DFT results

- orthorhombic SrLaAgSe3 in Pnma, #62: r2SCAN+rVV10 second-order elastic constant C44 29.2 GPa, second-order elastic constant C55 17.9 GPa, second-order elastic constant C66 24.2 GPa
- tetragonal Be2PoTe in I-42d, #122, (110) slab: r2SCAN+rVV10 surface energy γ 0.53 J/m^2
- rhombohedral Sb8S3 in R-3m, #166: vdW-DF3-opt2 density 5.83 g/cm3, DOS at E_F 0.06 per eV per atom
- tetragonal BaCuGe3 in I4mm, #107, cell parameters taken from BaAuGe3: DFT (PBEsol) (remark: without LO-TO splitting) highest-frequency Γ mode without LO–TO splitting 185 cm⁻¹